First-principles data

- BrCl5LuRb3 (space group P1, triclinic): r2SCAN unit-cell volume 351.4 Å³, number of formula units Z 1, volume per atom 35.14 Å³
- Zr2AgCu (space group P4/mmm): r2SCAN unit cell volume (Z = 1) 73.32 Å³
- Hg4Mg2SeTe5 (space group Cm, monoclinic): PET-OMat-S (machine-learned potential) unit cell volume (24 atoms) 834.7 Å³
- Cl2Cs2I2Sr (space group I4/mmm, tetragonal): r2SCAN+rVV10 volume of the unit cell 604.1 Å³, number of atoms in the cell 14
- CeNaO2 (space group I41/amd, tetragonal): r2SCAN conventional cell volume 250.4 Å³, number of formula units Z 4
- In4NP2Sb (space group P3m1): PET-MAD-S 1.6 (machine-learned potential) cell volume (Z = 1) 199.3 Å³
- AsGa2P (space group Cmmm, orthorhombic): PET-OMat-S+D3(BJ) (machine-learned potential) conventional cell volume (16 atoms) 363.6 Å³, volume per atom 22.73 Å³
- As2Ca9S6 (space group Pnma, orthorhombic): r2SCAN volume of the conventional unit cell 1686 Å³, number of atoms in the cell 68, volume per atom 24.79 Å³
- AlB2Ga3N6 (space group Cm, monoclinic): rev-vdW-DF2 unit-cell volume 245.7 Å³, number of formula units Z 2, volume per atom 10.24 Å³
- AsAuSi (space group R3m, rhombohedral): r2SCAN unit cell volume (hexagonal axes, Z = 3) 203.8 Å³
- C8Si5Zr3 (space group P3m1, trigonal): PET-OMat-S (machine-learned potential) cell volume V (16 atoms) 204.2 Å³
- CuI (space group Pnma): r2SCAN unit cell volume (8 atoms) 214.8 Å³
- Ge4Ni7PdSi4 (space group Pm, monoclinic): MACE-MPA-0 (machine-learned potential) volume of the unit cell (16 atoms) 211.8 Å³
- Cu4YZn2 (space group I4/mmm, tetragonal): HSE06 unit cell volume 210.3 Å³, number of formula units Z 2
- Ca2SnPI3 (space group P4/mmm): r2SCAN cell volume (7 atoms) 239.5 Å³
- BaPt (space group P63/mmc, hexagonal): r2SCAN+rVV10 cell volume (4 atoms) 119.6 Å³
- Al2As3In4P2Sb (space group P1, triclinic): r2SCAN conventional cell volume (Z = 1) 317.9 Å³
- Ba2O6TiZr (space group P4/mmm, tetragonal): revPBE unit-cell volume 143.3 Å³, number of atoms in the cell 10
- FeO6SrTe (space group C2, monoclinic): r2SCAN+U volume of the conventional unit cell (18 atoms) 247.1 Å³
- CdMn2O4 (space group Imma, orthorhombic): PBEsol unit cell volume (28 atoms) 319.0 Å³, volume per atom 11.39 Å³
- GaGeKO4 (space group P63, hexagonal): LDA unit-cell volume (14 atoms) 210.4 Å³
- Ge4Si3Ta (space group P-43m, cubic): PET-OMat-S (machine-learned potential) unit cell volume 186.1 Å³, number of atoms in the cell 8
- double perovskite FeO6ReSr2 (space group I4/m, tetragonal): r2SCAN (remark: doubtful) volume of the unit cell 244.1 Å³, number of atoms in the cell 20
- Cd4Se4SnTe (space group R3m, rhombohedral): r2SCAN+rVV10 (remark: doubtful: two programs disagree under rVV10) volume of the unit cell (hexagonal axes) 728.2 Å³, number of formula units Z 3